With r2SCAN, we obtain for a (100) slab of Cu7Ge (Fm-3m) (outermost layer Cu3Ge, subsurface 4 Cu) a WF of 4.50 eV. Calculations on a (10-11) slab of BiNi2SnO6 (R3) (outermost layer a half-occupied layer of Bi, subsurface O) with r2SCAN yield a WF of 4.68 eV. Calculations on a (10-11) slab of Ni2AuSn2Sb2 (R-3m) (11.0 Å film) with SG4 yield a WF of 4.19 eV. With r2SCAN, we obtain for a (110) slab of Li7Ge2 (Cmmm) (outermost layer Li, subsurface Li and Ge) a WF of 2.88 eV. Calculations on a (100) slab of CaCu2GaGe (Imm2) (12.0 Å film) with LDA yield a WF of 3.76 eV. With LDA, we obtain for a (110) slab of B1 indium(III) arsenide (8.0 Å film) a WF of 4.92 eV. Measurements on InAs (F-43m) find a work function of 4.9 eV (single crystal, (110) face, n-type). With r2SCAN, we obtain for a (001) slab of Ti4BN2 (Cmcm) a WF of 3.90 eV. Calculations on the (0001) surface of Ti2AlC (R3m) (ending in Al over Ti) with r2SCAN yield a WF of 4.21 eV. With HSE06, we obtain for a (11-20) slab of AuBi2Sb (R-3m) (10.7 Å film) a WF of 4.36 eV. Calculations on a (10-10) slab of DyPdIn (P-62m) (outermost layer DyPdIn, subsurface In) with r2SCAN yield a WF of 3.81 eV. With r2SCAN, we obtain for the (010) surface of TiTa2C3 (Immm) a WF of 3.52 eV. Calculations on a (10-10) slab of Y3PtGa3Sn2 (P-62m) (6.3 Å film) with HSE06 (remark: doubtful) yield a WF of 3.55 eV. With LDA, we obtain for the (110) surface of Ni4AgAl5 (P4/mmm) (4.1 Å film) a WF of 4.82 eV. With r2SCAN, we obtain for a (100) slab of gadolinium dodecaboride (Fm-3m) (outermost layer 4 B, subsurface 4 B) a WF of 5.23 eV. Calculations on the (111) surface of Heusler Pd2MnGe (Fm-3m) (ending in half a plane of Ge over Pd) with r2SCAN yield a WF of 4.84 eV. Calculations on a (10-10) slab of Y3PtPd2In3 (P-62m) (19.7 Å film) with r2SCAN yield a WF of 3.38 eV. Calculations on a (110) slab of C15 erbium dialuminide with r2SCAN yield a WF of 4.00 eV. With r2SCAN, we obtain for a (01-12) slab of Lu2CoRu3 (R-3m) a WF of 3.68 eV. Calculations on a (110) slab of LaTa2Ru3 (P4/mmm) (6.6 Å film) with HSE06 yield a WF of 3.83 eV. Calculations on a (100) slab of Pr2NBi (P4/nmm) (4.6 Å film) with PBEsol yield a WF of 2.86 eV. With r2SCAN, we obtain for a (011) slab of SrZn2 (Imma) (outermost layer Zn, subsurface Zn and Sr) a WF of 3.35 eV. With r2SCAN, we obtain for a (010) slab of Ca2YAu2AgIn3 (Amm2) (13.5 Å film) a WF of 3.17 eV. Calculations on a (30-31) slab of KAg3Au2 (P6/mmm) with r2SCAN yield a WF of 3.60 eV. Calculations on the (001) surface of Ac2Cu2O5 (C2/m) (9.8 Å film) with r2SCAN yield a WF of 2.34 eV. Calculations on a (110) slab of V2Mo (I4/mmm) (12.8 Å film) with mBEEF yield a WF of 4.74 eV. Calculations on a (001) slab of Al2SiO (I-42d) (outermost layer a half-occupied layer of Al, subsurface SiO) with r2SCAN yield a WF of 4.41 eV. With HSE06, we obtain for a (10-10) slab of MgSc4PtCu2 (R-3m) (4.0 Å film) a WF of 3.12 eV. With r2SCAN, we obtain for a (100) slab of YMg2Co (P-1) (outermost layer Mg, subsurface Y) a WF of 3.31 eV. With r2SCAN, we obtain for a (101) slab of BaIrSn3 (I4mm) (outermost layer Sn, subsurface Sn and Ir) a WF of 4.36 eV. With r2SCAN, we obtain for a (10-13) slab of YbCu2Al (P63/mmc) a WF of 3.59 eV. With r2SCAN, we obtain for a (10-11) slab of Nb4VS8 (P63/mmc) (outermost layer 2 S, subsurface 4 Nb) a WF of 3.97 eV. Calculations on a (100) slab of Ti3CO3 (P21/m) (outermost layer TiO2, subsurface Ti) with r2SCAN yield a WF of 3.57 eV.